| crystal | symmetry | method | remark | heat of formation [eV atom⁻¹] |
|---|---|---|---|---|
| Ti2VMo2 | R-3m, rhombohedral | r²SCAN | - | -0.07 |
| Sc2NbRu3 | Cmmm | r²SCAN | - | -0.63 |
| Pb2HgSnTe3Se | Pm, monoclinic | HSE | doubtful: it includes the strain energy of another functional's geometry | -0.35 |
| W5AuBi | Pm, monoclinic | r²SCAN | - | 0.05 |
| NbIr5 | Cmmm | DFT-LDA | doubtful: it includes the strain energy of another functional's geometry | -0.36 |
| urusovite (CuAlO(AsO4)) | - | r²SCAN | - | -1.82 |
| Ca2Cd3O5 | C2/m, monoclinic | r²SCAN | - | -2.06 |
| Zr6PtSi2 | P-62m, hexagonal | HSE | - | -0.78 |
| Ag2Te3O8 | P21/c | r²SCAN | - | -0.80 |
| ordered Zn0.375Hg0.625Se0.5Te0.5 | Cm, monoclinic | GGA-PBEsol | - | -0.27 |
| Li3YAs2 | P-3m1, trigonal | SevenNet-l3i5 (machine-learned potential) | - | -1.00 |
| Ca5Ir3S9O3 | P-62m, hexagonal | SevenNet-l3i5 (machine-learned potential) | - | -1.07 |